Computed values

Q: What does r2SCAN+rVV10 give for P-62m Pd2Si(10-10) on Pnma HfSi(001)?
A: The interfacial work of separation is 3.23 J/m^2, the minimum interfacial distance is 2.32 Å and the contact potential difference V_CPD is 0.932 eV.

Task: estimate the r2SCAN+rVV10 result for cubic Nb3Pt (100) on top of cubic TaN (100).
Answer: interfacial work of separation 3.36 J/m^2, minimum interfacial distance 2.20 Å and contact potential difference V_CPD 1.49 eV

Q: What does r2SCAN+rVV10 give for hexagonal Hf (10-10) on top of orthorhombic Ag2BaSnS4 (010) (remark: this method failed a lab check: work of separation)?
A: The interfacial work of separation is 2.76 J/m^2.

Q: What does r2SCAN+rVV10 give for cubic CoSi (100) on top of MoSi2-type TaNi2 (001)?
A: The interfacial work of separation is 4.49 J/m^2, the minimum interfacial distance is 2.29 Å and the contact potential difference V_CPD is -0.580 eV.

Task: estimate the r2SCAN+rVV10 result for fcc Cu (100) on top of cubic LaRh2 (100).
Answer: interfacial work of separation 2.79 J/m^2, minimum interfacial distance 2.43 Å and contact potential difference V_CPD 0.605 eV

Task: estimate the r2SCAN+rVV10 result for cubic K2PtCl6 (111) on top of cubic HfO2 (111).
Answer: interfacial work of separation 0.40 J/m^2, minimum interfacial distance 3.03 Å and interface dipole barrier -0.76 eV

Q: What does r2SCAN+rVV10 give for tetragonal PdHg (110) on top of monoclinic Te2O5 (001) (remark: this method failed a lab check: work of separation)?
A: The interfacial work of separation is 0.51 J/m^2.

Q: What does r2SCAN+rVV10 give for tetragonal PbTiO3 (100) on top of cubic RbAu (110)?
A: The interfacial work of separation is 0.78 J/m^2, the minimum interfacial distance is 2.78 Å and the interface dipole barrier is 1.01 eV.

Q: What does r2SCAN+rVV10 give for cubic Dy2O3 (110) on top of rhombohedral RbHoO2 (10-14)?
A: The interfacial work of separation is 1.41 J/m^2, the minimum interfacial distance is 2.25 Å and the interface dipole barrier is 0.91 eV.

In the lab, Ni on BeO shows a work of adhesion of 0.187 J/m² (liquid metal, hydrogen atmosphere, contact angle).
Task: estimate the r2SCAN+rVV10 result for Ni (111) on wurtzite-type BeO (10−10) (remark: this method failed a lab check: a work of adhesion's change between two substrates).
Answer: interfacial work of separation 0.940 J/m^2, W_adh (upper limit 2 × metal surface energy) 0.944 J/m^2 and Young–Dupré contact angle 128 degrees

Q: What does r2SCAN+rVV10 give for C2/m Ni3Sn4(100) on Fm-3m NiSi2(111)?
A: The interfacial work of separation is 2.20 J/m^2, the minimum interfacial distance is 2.27 Å and the contact potential difference V_CPD is -0.149 eV.

Q: What does r2SCAN+rVV10 give for P63mc CdSe(10-10) on Fm-3m MgO(100)?
A: The interfacial work of separation is 0.327 J/m^2, the minimum interfacial distance is 2.36 Å and the interface dipole barrier is 0.838 eV.